Computed values

Within DFT (LDA), Al$_{2}$CuO$_{4}$ spinel is found to have a net moment of 0.98 μB/formula unit.
Within DFT-PBE, tetragonal MnNaP [P4/nmm, No. 129] (remark: other calculations of this phase find no net moment) is found to have a net moment of 1.31 μB/formula unit.
Within DFT (r2SCAN), V9Ir3Si4 [P-4m2] is found to have a total magnetic moment of 0.00 μB/formula unit.
Within r2SCAN+U+rVV10, CsTl2MoCl6 [P21/c] is found to have a magnetic moment per formula unit of 3.0 μB.
Within r2SCAN+U+rVV10, triclinic MnBr$_{3}$ [P-1, No. 2] is found to have a total spin moment per formula unit of 0.00 μB.
rhombohedral Li$_{2}$F [R-3m, No. 166] was studied in r2SCAN+rVV10, where its magnetic moment per formula unit equals 0.00 μB.
trigonal Rh$_{2}$SrO$_{6}$ [P-31m, No. 162] was studied in TM (remark: other calculations of this phase find no net moment), where its net moment per formula unit equals 2.04 μB.
cubic AgPd$_{3}$H [Pm-3m, No. 221] was studied in DFT-PBE, where its total magnetic moment per formula unit equals 0.00 μB.
Within r2SCAN+rVV10, LiBr·H2O [Pmma] is found to have a magnetic moment per formula unit of 0.00 μB.
Within r2SCAN+rVV10, tetragonal AuKO [I4/mmm, No. 139] is found to have a total spin moment of 0.00 μB/formula unit.
Na2CoTiO4 [Imma] was studied in DFT (r2SCAN), where its magnetic moment equals 0.00 μB per formula unit.
Within DFT (r2SCAN), tetragonal InNb$_{2}$Ta$_{2}$ [I4/mmm, No. 139] is found to have a total spin moment per formula unit of 0.00 μB.